Calculated properties

DFT (r2SCAN) run on V2MoSi (P42/mmc) finished: volume of the conventional unit cell = 107.3 Å³, number of atoms in the cell = 8, volume per atom = 13.42 Å³